r²SCAN gives TiAlSbO6 (space group No. 30) a total spin moment of 0.00 μB/formula unit. r2SCAN+rVV10 gives Nb3AsTe3 (space group No. 176) a total magnetic moment of 0.00 μB per formula unit.